First-principles data

Formula  Space group  Functional  Remark  Result
orthorhombic Nb15 W1  #65  r2SCAN meta-GGA  -  mean Bader effective charge QB of Nb 0.07 e; mean Bader effective charge QB of W -1.04 e
crystalline Zr on amorphous HfSiO4  -  r2SCAN with HSE06 band edges  a learned potential made the glass; doubtful  Schottky barrier Φp 4.92 eV